strontium scandate (SrSc2O4) (Ama2) | MS1 (remark: doubtful) | hole effective mass m_h* harmonically averaged over directions: 7.364 mₑ
BaAgAuF6 (C2) | vdW-DF-C09 | enthalpy of formation: -2.09 eV per atom
Hf3Ni3As4 (I-43d) | r²SCAN | vibrational contribution to the free energy at 50 K: 32 meV/atom | vibrational contribution to the free energy at 100 K: 28 meV/atom | vibrational contribution to the free energy at 200 K: 10 meV/atom | vibrational contribution to the free energy at 298 K: -19 meV/atom | vibrational contribution to the free energy at 600 K: -150 meV/atom | vibrational contribution to the free energy at 1000 K: -384 meV/atom
ScTeSe (Cmcm) | r2SCAN+rVV10 | enthalpy of formation: -1.43 eV per atom